triclinic Y$_4$Cu$_6$MnS$_{10}$ (P-1, triclinic) was studied in r2SCAN, where its unit-cell volume equals 374.9 Å³ and its number of atoms in the cell equals 21.
Within WC, cubic LiCdCl$_3$ (Pm-3m, cubic) is found to have a volume of the conventional unit cell (Z = 1) of 133.1 Å³.
tetragonal ZrAu$_2$ (I4/mmm, tetragonal) was studied in OFR2, where its volume of the conventional unit cell equals 110.2 Å³, its number of formula units Z equals 2 and its volume per atom equals 18.36 Å³.
tetragonal BaPbTi$_2$O$_6$ (P4mm, tetragonal) was studied in PBEsol, where its volume of the unit cell (10 atoms) equals 126.6 Å³ and its volume per atom equals 12.66 Å³.
Ga-III was studied in PBEsol, where its conventional cell volume (2 atoms) equals 35.62 Å³.
antiperovskite Sr$_3$SnO was studied in LDA, where its volume of the conventional unit cell (5 atoms) equals 126.8 Å³.
Within r2SCAN, hexagonal Lu$_2$AsTe (P-6m2, hexagonal) is found to have a volume of the conventional unit cell of 404.2 Å³ and a number of formula units Z of 4.
trigonal HfMoO$_4$(TeO$_3$) (P3, trigonal) was studied in r2SCAN+rVV10, where its cell volume (10 atoms) equals 177.0 Å³.
Within PBE+D3(BJ), trigonal MoNb$_3$S$_4$Se$_4$ (P3m1, trigonal) is found to have a unit cell volume (12 atoms) of 235.4 Å³.
Within PBEsol, Y$_2$C electride (R-3m, rhombohedral) is found to have a volume of the conventional unit cell (hexagonal axes) of 200.3 Å³ and a number of atoms in the cell of 9.
Within PBEsol, rhombohedral Ti$_4$ZrMo$_3$C$_4$ (R3m, rhombohedral) is found to have a unit cell volume (hexagonal axes, 36 atoms) of 467.1 Å³ and a volume per atom of 12.97 Å³.
hexagonal Ru$_2$IrNi (P-6m2, hexagonal) was studied in SCAN, where its unit cell volume (Z = 1) equals 50.71 Å³ and its volume per atom equals 12.68 Å³.